Calculated properties

double perovskite Sr₂TmRuO₆ by a study of an altermagnet's splitting in HSE06 (with r²SCAN's k-mesh correction) (remark: from a coarse k-mesh) -> mean altermagnetic spin-splitting energy calculated with the HSE06 hybrid functional 0.016 eV